Calculated properties

formula	space group	method	result
orthorhombic HfRhPdAu	#47	r2SCAN	elastic constant (C44) 112 GPa; elastic constant (C55) 112 GPa; elastic constant (C66) 117 GPa
orthorhombic Co5Pt	#65	r2SCAN	elastic constant (C11) 303 GPa; elastic constant (C12) 160 GPa; elastic constant (C13) 183 GPa; elastic constant (C22) 274 GPa; elastic constant (C23) 161 GPa; elastic constant (C33) 308 GPa
BaIr6Al12	R-3m	r2SCAN	elastic constant (C11) 200 GPa; elastic constant (C12) 81.2 GPa; elastic constant (C13) 83.1 GPa; elastic constant (C33) 222 GPa; elastic constant (C44) 67.3 GPa; elastic constant (C14) -18.0 GPa
orthorhombic Ba2InAlTe5	#36	r2SCAN+rVV10	elastic constant (C11) 73.8 GPa; elastic constant (C12) 22.0 GPa; elastic constant (C13) 25.5 GPa; elastic constant (C22) 40.0 GPa; elastic constant (C23) 22.4 GPa; elastic constant (C33) 51.8 GPa
Hf2TiNi3PdAs4	Pm	r2SCAN	elastic constant (C46) -2.6 GPa
monoclinic Mg7Rh3	#12	r2SCAN	elastic constant (C46) -6.1 GPa
monoclinic YTa6C3S6	#12	r2SCAN	elastic constant (C44) 58.7 GPa; elastic constant (C55) 58.7 GPa; elastic constant (C66) 94.0 GPa; elastic constant (C15) -0.5 GPa; elastic constant (C25) 3.6 GPa; elastic constant (C35) 2.1 GPa
monoclinic Y3Co2Ge4	#12	r2SCAN	elastic constant (C11) 154 GPa; elastic constant (C12) 83.0 GPa; elastic constant (C13) 42.0 GPa; elastic constant (C22) 188 GPa; elastic constant (C23) 39.6 GPa; elastic constant (C33) 209 GPa
Bi8Te9	R-3m	r2SCAN+rVV10	elastic constant (C11) 71.8 GPa; elastic constant (C12) 20.0 GPa; elastic constant (C13) 21.1 GPa; elastic constant (C33) 34.2 GPa; elastic constant (C44) 22.6 GPa; elastic constant (C14) -12.1 GPa
Sr3SiO5	P4/ncc	r2SCAN	elastic constant (C11) 115 GPa; elastic constant (C12) 3.3 GPa; elastic constant (C13) 53.9 GPa; elastic constant (C33) 156 GPa; elastic constant (C44) 64.7 GPa; elastic constant (C66) 46.7 GPa
La2AlP3	C2/c	r2SCAN	elastic constant (C46) 1.8 GPa
orthorhombic ZrTi2S	#63	r2SCAN	elastic constant (C11) 252 GPa; elastic constant (C12) 81.9 GPa; elastic constant (C13) 104 GPa; elastic constant (C22) 278 GPa; elastic constant (C23) 85.8 GPa; elastic constant (C33) 235 GPa
monoclinic BaCaGaF7	#13	r2SCAN	elastic constant (C46) 2.3 GPa
tetragonal MgMn2F6	#136	r2SCAN+U	elastic constant (C11) 117 GPa; elastic constant (C12) 90.9 GPa; elastic constant (C13) 73.8 GPa; elastic constant (C33) 179 GPa; elastic constant (C44) 34.0 GPa; elastic constant (C66) 80.8 GPa
Sn2Te3	P-1	r2SCAN+rVV10	elastic constant (C24) -0.4 GPa; elastic constant (C25) 3.9 GPa; elastic constant (C26) -2.1 GPa; elastic constant (C34) -8.7 GPa; elastic constant (C35) 3.8 GPa; elastic constant (C36) -1.2 GPa
monoclinic Sc3Zn2Al4	#12	r2SCAN	elastic constant (C46) 1.2 GPa
monoclinic Ta2PdS5	#12	r2SCAN	elastic constant (C11) 73.9 GPa; elastic constant (C12) 30.4 GPa; elastic constant (C13) 18.7 GPa; elastic constant (C22) 218 GPa; elastic constant (C23) 43.1 GPa; elastic constant (C33) 177 GPa
orthorhombic BaMg5Sn2	#71	r2SCAN	elastic constant (C11) 79.9 GPa; elastic constant (C12) 15.8 GPa; elastic constant (C13) 20.2 GPa; elastic constant (C22) 85.5 GPa; elastic constant (C23) 15.7 GPa; elastic constant (C33) 87.4 GPa
monoclinic CaAlTaO5	#15	r2SCAN	elastic constant (C44) 43.5 GPa; elastic constant (C55) 104 GPa; elastic constant (C66) 17.4 GPa; elastic constant (C15) 49.0 GPa; elastic constant (C25) 9.1 GPa; elastic constant (C35) -18.0 GPa
monoclinic silver hexafluorogermanate	#14	r2SCAN	elastic constant (C11) 19.3 GPa; elastic constant (C12) 11.0 GPa; elastic constant (C13) 12.1 GPa; elastic constant (C22) 12.5 GPa; elastic constant (C23) 8.1 GPa; elastic constant (C33) 20.5 GPa
monoclinic Ba2Sr3LaTe6	#12	r2SCAN+rVV10	elastic constant (C44) 41.5 GPa; elastic constant (C55) 18.4 GPa; elastic constant (C66) 15.4 GPa; elastic constant (C15) 11.6 GPa; elastic constant (C25) -6.5 GPa; elastic constant (C35) -5.0 GPa
cubic PrV2Al20	#227	r2SCAN	elastic constant (C11) 176 GPa; elastic constant (C12) 60.6 GPa; elastic constant (C44) 67.7 GPa
tetragonal Y5SiBi4	#87	r2SCAN+rVV10	elastic constant (C11) 131 GPa; elastic constant (C12) 36.4 GPa; elastic constant (C13) 19.4 GPa; elastic constant (C33) 147 GPa; elastic constant (C44) 18.6 GPa; elastic constant (C66) 35.2 GPa
Fe2Rh3Ir3	Pmmm	r2SCAN	elastic constant (C11) 409 GPa; elastic constant (C12) 208 GPa; elastic constant (C13) 211 GPa; elastic constant (C22) 418 GPa; elastic constant (C23) 210 GPa; elastic constant (C33) 393 GPa